DFT results

ReCN (space group P-6m2); r2SCAN meta-GGA; volume of the conventional unit cell (6 atoms): 56.46 Å³
Hf2RuTiO8 (space group Cmmm); r2SCAN meta-GGA; volume of the conventional unit cell: 276.6 Å³; number of atoms in the cell: 24
GeS (space group P2_13); PET-MAD-S 1.6 (machine-learned potential); volume of the conventional unit cell (8 atoms): 185.0 Å³; volume per atom: 23.13 Å³
La4BiTe7 (space group P-42m); r2SCAN+rVV10; volume of the conventional unit cell: 383.4 Å³; number of formula units Z: 1
Rb2Pd3Te4 (space group Fddd); DFT (PBE); volume of the conventional unit cell (72 atoms): 2394 Å³
GeSiSe3 (space group C2/m); HSE06 hybrid DFT; volume of the conventional unit cell: 558.4 Å³; number of atoms in the cell: 20; volume per atom: 27.92 Å³
Al5P2As3 (space group I-4m2); GFN1-xTB (tight binding); volume of the conventional unit cell: 430.6 Å³; number of atoms in the cell: 20; volume per atom: 21.53 Å³
W3SiP2 (space group Amm2); r2SCAN meta-GGA; volume of the conventional unit cell (12 atoms): 175.6 Å³
Mn2GaSi (space group P4/mmm); HSE06 hybrid DFT (remark: doubtful); volume of the conventional unit cell (Z = 1): 62.86 Å³; volume per atom: 15.71 Å³
VCrSi2 (space group P2_1); vdW-DF; volume of the conventional unit cell: 105.9 Å³; number of atoms in the cell: 8; volume per atom: 13.24 Å³
WC-type ZrS (space group P-6m2); DFT (PBE); volume of the conventional unit cell (Z = 1): 35.77 Å³
In3Bi3Te5Se (space group Cm); MACE-MPA-0 (machine-learned potential); volume of the conventional unit cell (24 atoms): 838.0 Å³; volume per atom: 34.92 Å³
Cs2LiOsO6 (space group Fmm2); r2SCAN meta-GGA; volume of the conventional unit cell (40 atoms): 666.8 Å³; volume per atom: 16.67 Å³
K3TlI4 (space group I4/mmm); r2SCAN+rVV10; volume of the conventional unit cell (16 atoms): 683.8 Å³; volume per atom: 42.74 Å³
TiBe16Ge15As32 (space group P-4); r2SCANh; volume of the conventional unit cell (64 atoms): 1261 Å³; volume per atom: 19.71 Å³
AgMn2GaTe4 (space group I-42m); MS0; volume of the conventional unit cell (Z = 2): 487.3 Å³
tetragonal SrMoO4; r2SCAN meta-GGA; volume of the conventional unit cell: 350.9 Å³; number of formula units Z: 4; volume per atom: 14.62 Å³
TiMoHfC3 (space group P3m1); HSE06 hybrid DFT; volume of the conventional unit cell: 162.7 Å³; number of formula units Z: 2
4H-ZnS (space group P6_3mc); PET-MAD-S 1.6+D3(BJ) (machine-learned potential); volume of the conventional unit cell (Z = 4): 154.3 Å³
Sc3SnB (space group Pm-3m); DFT (PBEsol); volume of the conventional unit cell (Z = 1): 97.45 Å³
MnNi2 (space group P-3m1); r2SCAN meta-GGA; volume of the conventional unit cell: 31.15 Å³; number of formula units Z: 1
Pd5CoSi2Ge (space group Pm); DFT (PBEsol); volume of the conventional unit cell (9 atoms): 122.9 Å³; volume per atom: 13.66 Å³
TaNi2Be (space group Fm-3m); DFT (PBE); volume of the conventional unit cell: 195.2 Å³; number of formula units Z: 4
Cu2CdSnS4 (space group Pmm2); DFT (PBEsol); volume of the conventional unit cell: 167.1 Å³; number of atoms in the cell: 8; volume per atom: 20.89 Å³
WSe2 (space group P63mc); r2SCAN+D3(BJ); volume of the conventional unit cell: 248.4 Å³; number of atoms in the cell: 12; volume per atom: 20.70 Å³
BaRh2Cu (space group R-3m); DFT (PBEsol); volume of the conventional unit cell (hexagonal axes, 12 atoms): 265.5 Å³
Ba3AlTa2NbO12 (space group C2/m); HSE06 hybrid DFT; volume of the conventional unit cell: 509.6 Å³; number of formula units Z: 2
PF3 (space group P6_3mc); r2SCAN+D4; volume of the conventional unit cell: 137.4 Å³; number of atoms in the cell: 8; volume per atom: 17.17 Å³
SnSi4 (space group I-4m2); DFT-LDA; volume of the conventional unit cell (20 atoms): 447.0 Å³
Ta2AgBr12 (space group P-1); DFT-LDA; volume of the conventional unit cell (15 atoms): 404.2 Å³
MgCaO2 (space group R-3m); DFT (PBEsol); volume of the conventional unit cell (hexagonal axes, 12 atoms): 137.0 Å³
MnAl2SiO6 (space group C2); r2SCAN+U; volume of the conventional unit cell (40 atoms): 402.4 Å³